Calculations on YMg5Sn6 (space group C2/m) with r²SCAN yield a mean Bader charge on yttrium atoms of 1.49 e, a mean Bader charge on magnesium atoms of 1.47 e and a mean Bader charge on tin atoms of -1.48 e. With r²SCAN+U, we obtain for LiPdCrO4 (space group Imma) a theoretical density of 5.17 g/cm^3 and a decomposition energy ΔEd (compound minus competing phases) of -6 meV/atom. Calculations on ZrNiPd2 (space group P63/mmc) with r²SCAN yield a K0 of 186 GPa. Calculations on LiMgRhO4 (space group Imma) with r²SCAN yield an electron effective mass of 10.00 m₀. With r²SCAN+rVV10, we obtain for C14H8N2O4 (space group Pc) a calculated Eg of 2.89 eV. With WC, we obtain for NbCo4Al (space group F-43m) a calculated Eg of 0.00 eV. Calculations on C11H10N2O3 (space group P21/m) with r²SCAN+rVV10 yield a carbon 2p occupation number per atom of 2.5, an occupied C 2p band center relative to the valence band maximum of -5.87 eV, a hydrogen 1s occupation number per atom of 0.6, an occupied H 1s band center relative to the valence band maximum of -6.13 eV, an oxygen 2p occupation number per atom of 4.6 and an occupied O 2p band center relative to the valence band maximum of -4.01 eV. Calculations on C18H26CuN4O4 (space group P-1) with r²SCAN+rVV10 yield a K0 of 14 GPa. With HSE, we obtain for La2NiMnO6 (space group P21/c) a maximum absolute site-projected moment within Mn spheres of 2.72 Bohr magnetons and a maximum absolute site-projected moment within Ni spheres of 1.67 Bohr magnetons. When La2NiMnO6 (double perovskite) is measured, the ordered moment is 3 μB (ceramic, for Mn, neutron diffraction) and the ordered moment is 1.9 μB (ceramic, for Ni, neutron diffraction). Calculations on CaMg2WO6 (space group R3) with r²SCAN yield a shear modulus of 68.0 GPa, a tensile modulus of 175 GPa, a Poisson's coefficient ν of 0.28, a theoretical density of 5.33 g/cm^3, a bulk modulus under hydrostatic loading of 134 GPa and a universal anisotropic index of 0.39. With r²SCAN+U, we obtain for NiTaO4 (space group I41md) (at 600 K) a wavenumber below which modes carry 50% of the heat in a polycrystal with 100 nm grains of 79 1/cm and a wavenumber below which modes carry 90% of the heat in a polycrystal with 100 nm grains of 298 1/cm. With r²SCAN+U, we obtain for Zn2FeWO6 (space group P1) a Pugh ratio (K/G) of 2.63, a speed of longitudinal sound waves of 5.78 km/s, a transverse elastic wave velocity vt of 2.90 km/s, a Debye velocity of 3.25 km/s, a Debye temperature (ΘD) of 437 K and a minimum phonon thermal conductivity of 1.3 W/mK. With GGA-PBEsol, we obtain for ZnAlPS (space group R3m) a formation energy from the elements of -0.71 eV atom⁻¹. With r²SCAN+U, we obtain for Cu5VO6(AsO4) (space group P21/c) (remark: the magnetic order is undecided) a maximum local moment m_max of 0.71 Bohr magnetons, a saturation magnetisation μ_0M_s of 0.06 T and an energy of the lowest non-ferromagnetic order relative to the ferromagnetic state of -8 meV per magnetic atom. With r²SCAN+rVV10, we obtain for tetragonal AlInAs2(100) [zincblende (110)] covered by cubic RuAl(110) a d_min (film–substrate) of 2.43 Å and a dipole-induced potential shift at the interface of 0.30 eV. With HLE17, we obtain for the (110) surface of SrNiAl2 (space group Cmcm) (7.7 Å film) a calculated Eg of 0.00 eV. With HSE, we obtain for CaCrO(AsO4) (space group P212121) a calculated smallest direct band-gap energy Eg,dir of 3.64 eV. With r²SCAN, we obtain for the (010) facet of SrZn2Al5 (space group Immm) (14.6 Å film) a calculated Eg of 0.00 eV. With r²SCAN with HSE06 band edges, we obtain for antisite Sn on the N sublattice in MgSnN2 (space group Pna21) (site 4a at 0.09 0.13 0.38, in equilibrium with the phases into which the crystal would decompose) (remark: further charges may be stable) an E_form at the VBM (q = +1) of 3.55 eV and an E_form at the VBM (q = -1) of 7.92 eV. Calculations on HfTi4Ta (space group C2/m) with r²SCAN yield a volume per atom of 18.5 A^3/atom. With r²SCAN, we obtain for Nb4GeC3 (space group P63/mmc) an occupied C 2p band centre relative to EF of -4.66 eV. Calculations on BaNd2CoO5 (space group Immm) with r²SCAN+U yield an abs(CQ) for Co of 120 MHz and a highest zero-field quadrupole resonance frequency of the Co nuclei of 25.4 MHz. With r²SCAN+U, we obtain for NiSnTeO6 (space group P-31c) a √⟨u_c²⟩ of Ni at 298 K of 0.072 Å, a root mean square atomic displacement (Ni, ⊥ c, 298 K) of 0.056 Å, a √⟨u_c²⟩ of Sn at 298 K of 0.052 Å, a root mean square atomic displacement (Sn, ⊥ c, 298 K) of 0.053 Å, a √⟨u_c²⟩ of Te at 298 K of 0.051 Å and a root mean square atomic displacement (Te, ⊥ c, 298 K) of 0.047 Å. With GGA-PBEsol, we obtain for TiNb3S6 (space group Cmc21) a K0 of 93 GPa.